DFT results

crystal & functional & birefringence at 589 nm (if below the direct band gap) & index of refraction at λ = 589 nm (if hν is below the direct bandgap) \\
\hline
double perovskite strontium copper tellurate & r2SCAN+U with independent particles and r2SCAN+U's gap, at 589 nm & 0.183 & 2.27 \\